Formula & Symmetry & Method & Electron DOS effective mass [m0] & Conduction-band effective DOS at 300 K [cm⁻³] & gap to the next-higher conduction band in the same spin channel [eV] & Energy separation to the opposite-spin conduction band minimum [eV] & Valence-band hole effective mass [m0] & Density of states effective mass of holes [m0] \\
\hline
Br$_{8}$CsSn$_{2}$V & P$\bar{1}$ & r2SCAN+U+rVV10 & 2.6 & 1.1e+20 & 1.14 & 1.28 & 2.1 & 2.3 \\